DFT results

monoclinic intermetallic Zr$_3$Rh$_6$Fe$_2$Co (C2/m) / PBEsol (remark: not the ground state) / cell volume V (Z = 2) 346.3 Å³
SrAg2Se2 (P-3m1) / N12 / unit-cell volume 120.9 Å³ / number of atoms in the cell 5
tetragonal magnesium zinc carbide (MgZnC) (P4$_2$22) / PBEsol / volume of the conventional unit cell 145.3 Å³ / number of atoms in the cell 12
tetragonal intermetallic CaZn$_2$Al$_2$ (P4/mmm) / HSE06 / volume of the unit cell (Z = 1) 97.57 Å³
orthorhombic intermetallic Ni$_3$Cu (Pmm2) / r2SCAN / unit cell volume (4 atoms) 42.96 Å³
rhombohedral thallium bismuth sulfide (R-3m) / revTPSS / conventional cell volume (hexagonal axes, Z = 3) 325.0 Å³ / volume per atom 27.08 Å³
rhombohedral titanium chromium carbide (TiCrC$_2$) (R3m) / r2SCAN / unit cell volume (hexagonal axes, 12 atoms) 110.5 Å³ / volume per atom 9.207 Å³
tetragonal barium zirconium titanium nitride (Ba$_2$ZrTiN$_4$) (P4mm) / LDA / conventional cell volume 130.0 Å³ / number of formula units Z 1
monoclinic Sr$_2$InSbP (P2$_1$/m) / r2SCAN+rVV10 / unit cell volume 325.4 Å³ / number of formula units Z 2
monoclinic Ag$_4$Hg$_2$Sn$_2$Se$_3$STe$_4$ (Cm) / PBEsol / unit cell volume 946.5 Å³ / number of atoms in the cell 32
cubic Ag$_2$SeBr$_6$ (Fm-3m) / PBE / unit cell volume 1067 Å³ / number of atoms in the cell 36 / volume per atom 29.64 Å³
monoclinic intermetallic PdFe$_3$ (C2/m) / PBE (remark: not the ground state) / volume of the conventional unit cell 99.87 Å³ / number of atoms in the cell 8